* SrGa2As2 (R-3m): r2SCAN+rVV10 solar absorptivity of the opaque material 63 %, luminous transmittance T_lum for a 10 nm thin film 36 %, spectral width of the hyperbolic regime 0.00 eV, absorptive part ε_2 of the interband dielectric function averaged from 800 to 2500 nm 1.4
* Ti3Ni4P4 (Pm): DFT-r2SCAN solar absorptivity of the opaque material 46 %, luminous transmittance T_lum for a 10 nm thin film 22 %, spectral width of the hyperbolic regime 0.00 eV, absorptive part ε_2 of the interband dielectric function averaged from 800 to 2500 nm 35